Calculated properties

ScHf2Zn6 (P6/mmm)
functional: r²SCAN
EFG tensor eigenvalue V_zz for Sc: -2.84 ×10²¹ V/m²
η_Q(Sc): 0.00
magnitude of the Sc quadrupole coupling constant: 15.1 MHz
highest NQR transition frequency for Sc: 3.24 MHz
EFG tensor eigenvalue V_zz for Hf: -28.9 ×10²¹ V/m²
η_Q(Hf): 0.00